{"formula": "NbPt6Cu intermetallic", "sg": "P4/mmm, no. 123", "xc": "DFT (r2SCAN)", "plasma frequency [eV]": 4.18, "rms Fermi velocity [×10⁵ m/s]": 3.46, "resistivity times mean free path [×10⁻¹⁶ Ω m²]": 10.8, "lowest plasma frequency [eV]": 3.66, "highest plasma frequency [eV]": 4.41, "resistivity times mean free path along best axis [×10⁻¹⁶ Ω m²]": 9.91}
{"formula": "Hf5N4 (hafnium nitride)", "sg": "R-3m, no. 166", "xc": "DFT (r2SCAN)", "plasma frequency [eV]": 3.57, "rms Fermi velocity [×10⁵ m/s]": 3.68, "resistivity times mean free path [×10⁻¹⁶ Ω m²]": 15.9, "lowest plasma frequency [eV]": 3.48, "highest plasma frequency [eV]": 3.62, "resistivity times mean free path along best axis [×10⁻¹⁶ Ω m²]": 15.8}